First-principles data

Q: What does PET-OMat-S (machine-learned potential) give for monoclinic cesium scandium aluminum telluride Cs₂ScAlTe₄ [C2, no. 5]?
A: The cell volume V is 722.2 Å³ and the number of formula units Z is 2.

Q: What does PBE+rVV10L give for SnPtTe4 [P3m1]?
A: The unit cell volume is 171.5 Å³ and the number of atoms in the cell is 6.

Task: estimate the CHGNet 0.3.0 (machine-learned potential) result for monoclinic Al₈Ga₂P₄Sb₅As [C2, no. 5].
Answer: cell volume 997.2 Å³ and number of formula units Z 2

Q: What does r2SCAN+rVV10 give for monoclinic scandium hafnium titanium nitride ScHf₂TiN₅ [Cm, no. 8]?
A: The volume of the unit cell is 225.9 Å³ and the number of formula units Z is 2.

Task: estimate the r²SCAN result for Sr2FeTaO6 [P21/c].
Answer: unit-cell volume (20 atoms) 250.2 Å³

Q: What does r²SCAN give for monoclinic cesium rubidium hydride Cs₂Rb₃H₅ [C2/m, no. 12]?
A: The conventional cell volume is 592.3 Å³ and the number of formula units Z is 2.

Task: estimate the PET-MAD-S 1.6 (machine-learned potential) result for cubic Ta-Nb compound TaNb [Pm3̄m, no. 221].
Answer: cell volume V 36.41 Å³ and number of formula units Z 1

Q: What does r²SCAN give for orthorhombic Al₂In₂NAs₃ [Pmm2, no. 25]?
A: The unit cell volume (8 atoms) is 173.2 Å³.

Q: What does r2SCAN+rVV10 give for tetragonal InCuSiS₄ [I4̄, no. 82]?
A: The unit cell volume (Z = 2) is 299.2 Å³.

Q: What does r²SCAN give for cubic samarium nitride (SmN) [Fm3̄m, no. 225]?
A: The conventional cell volume (Z = 4) is 129.8 Å³.

Q: What does PET-OMat-S+D3(BJ) (machine-learned potential) give for AgHg2AlTe4 [I-42m]?
A: The cell volume is 519.7 Å³ and the number of atoms in the cell is 16.

Task: estimate the PBEsol result for monoclinic niobium bismuth oxide Nb₂BiO₆ [C2/m, no. 12].
Answer: conventional cell volume (Z = 2) 254.5 Å³ and volume per atom 14.14 Å³

Q: What does r2SCAN+rVV10 give for Ba2InAsTe5 [Cmc21]?
A: The unit cell volume is 1267 Å³ and the number of formula units Z is 4.

Task: estimate the PBEsol result for hexagonal chromium disilicide.
Answer: volume of the conventional unit cell (9 atoms) 104.2 Å³

Task: estimate the PBEsol result for orthorhombic Ge₂Si₃ [Imma, no. 74].
Answer: volume of the unit cell 420.2 Å³ and number of formula units Z 4

Task: estimate the r²SCAN result for orthorhombic Ag₂ZrSe₂O₆F₂ [Cmce, no. 64].
Answer: unit-cell volume (Z = 8) 1464 Å³ and volume per atom 14.08 Å³